Simulation summary

We ran r²SCAN on Li2B4O7 (I41cd) and found that its vibrational entropy (50 K) is 6 J/(mol K), its vibrational entropy (100 K) is 26 J/(mol K), its vibrational entropy (200 K) is 82 J/(mol K), its vibrational entropy (298 K) is 139 J/(mol K), its vibrational entropy (600 K) is 291 J/(mol K) and its vibrational entropy (1000 K) is 434 J/(mol K). Experimentally, it has a standard entropy of 155.65 J/(mol K) (298.15 K).